{"formula": "InGa2N3", "sg": "Cmc21", "case": "holes", "xc": "HSE06 + SOC", "peak relaxation-time-normalized power factor at 300 K [×10¹⁰ W/(m K² s)]": 12, "peak relaxation-time-normalized power factor at 600 K [×10¹⁰ W/(m K² s)]": 36, "peak relaxation-time-normalized power factor at 900 K [×10¹⁰ W/(m K² s)]": 61}
{"formula": "rhombohedral Al1 Sb1 Te1 Zn1", "sg": "R3m", "case": "CB electrons", "xc": "r2SCAN + SOC", "peak relaxation-time-normalized power factor at 300 K [×10¹⁰ W/(m K² s)]": 24, "peak relaxation-time-normalized power factor at 600 K [×10¹⁰ W/(m K² s)]": 86, "peak relaxation-time-normalized power factor at 900 K [×10¹⁰ W/(m K² s)]": 160}
{"formula": "wollastonite (CaSiO3)", "sg": "P-1", "case": "CB electrons", "xc": "HSE06 + SOC", "peak relaxation-time-normalized power factor at 300 K [×10¹⁰ W/(m K² s)]": 2.9, "peak relaxation-time-normalized power factor at 600 K [×10¹⁰ W/(m K² s)]": 8.1, "peak relaxation-time-normalized power factor at 900 K [×10¹⁰ W/(m K² s)]": 15}
{"formula": "AgGaTeS", "sg": "Cc", "case": "holes", "xc": "HSE06 + SOC", "peak relaxation-time-normalized power factor at 300 K with S at least 100 μV K⁻¹ in absolute value [×10¹⁰ W/(m K² s)]": 3.3}
{"formula": "LaOSe", "sg": "Cmce", "case": "electrons", "xc": "HSE06 + SOC", "peak relaxation-time-normalized power factor at 300 K [×10¹⁰ W/(m K² s)]": 90, "peak relaxation-time-normalized power factor at 600 K [×10¹⁰ W/(m K² s)]": 140, "peak relaxation-time-normalized power factor at 900 K [×10¹⁰ W/(m K² s)]": 170}
{"formula": "tetragonal Cd2 Hg1 Mg1 Se4", "sg": "I-42m", "case": "valence-band holes", "xc": "r2SCAN + SOC", "remark": "The undoped crystal's own electrons and holes change the coefficient by 10 μV/K or more up to 10¹⁸ per cm³ at 900 K, and the second set's often at heavier doping and lower temperature too. Those values hang on the gap, and on giving electrons and holes the same relaxation time. r2SCAN usually makes a gap too narrow. HSE06 gives these bands a gap of 1.50 eV", "peak relaxation-time-normalized power factor at 300 K [×10¹⁰ W/(m K² s)]": 7.3, "peak relaxation-time-normalized power factor at 600 K [×10¹⁰ W/(m K² s)]": 27, "peak relaxation-time-normalized power factor at 900 K [×10¹⁰ W/(m K² s)]": 50}
{"formula": "tetragonal Ba2 O5 Se1", "sg": "I4mm", "case": "CB electrons", "xc": "r2SCAN + SOC", "peak relaxation-time-normalized power factor at 300 K [×10¹⁰ W/(m K² s)]": 3.4, "peak relaxation-time-normalized power factor at 600 K [×10¹⁰ W/(m K² s)]": 9.2, "peak relaxation-time-normalized power factor at 900 K [×10¹⁰ W/(m K² s)]": 16}
{"formula": "stannite-type Cu2ZnSiS4", "case": "valence-band holes", "xc": "r2SCAN + SOC", "peak relaxation-time-normalized power factor at 300 K [×10¹⁰ W/(m K² s)]": 16, "peak relaxation-time-normalized power factor at 600 K [×10¹⁰ W/(m K² s)]": 46, "peak relaxation-time-normalized power factor at 900 K [×10¹⁰ W/(m K² s)]": 65}
{"formula": "wurtzite AlAs", "sg": "P63mc", "case": "holes", "xc": "r2SCAN + SOC", "peak relaxation-time-normalized power factor at 300 K with S at least 100 μV K⁻¹ in absolute value [×10¹⁰ W/(m K² s)]": 5.3, "peak relaxation-time-normalized power factor at 600 K with S at least 100 μV K⁻¹ in absolute value [×10¹⁰ W/(m K² s)]": 18}
{"formula": "monoclinic Bi1 P1 Sr2 Zn1", "sg": "P2_1/m", "case": "CB electrons", "xc": "r2SCAN + SOC", "remark": "The undoped crystal's own electrons and holes change the coefficient by 10 μV/K or more up to 10¹⁹ per cm³ at 600 K and up to 10¹⁹ at 900 K, and the second set's often at heavier doping and lower temperature too. Those values, of which some even have their sign reversed, hang on the gap, and on giving electrons and holes the same relaxation time. r2SCAN usually makes a gap too narrow", "peak relaxation-time-normalized power factor at 300 K [×10¹⁰ W/(m K² s)]": 13, "peak relaxation-time-normalized power factor at 600 K [×10¹⁰ W/(m K² s)]": 30, "peak relaxation-time-normalized power factor at 900 K [×10¹⁰ W/(m K² s)]": 45}
{"formula": "trigonal Bi1 Ge1 Te3", "sg": "P-31m", "case": "valence-band holes", "xc": "HSE06 + SOC", "peak relaxation-time-normalized power factor at 300 K with S at least 100 μV K⁻¹ in absolute value [×10¹⁰ W/(m K² s)]": 6.5, "peak relaxation-time-normalized power factor at 600 K with S at least 100 μV K⁻¹ in absolute value [×10¹⁰ W/(m K² s)]": 20}
{"formula": "Al4CO4", "sg": "Cmc21", "case": "electrons", "xc": "r2SCAN + SOC", "peak relaxation-time-normalized power factor at 600 K [×10¹⁰ W/(m K² s)]": 7.2, "peak relaxation-time-normalized power factor at 900 K [×10¹⁰ W/(m K² s)]": 13}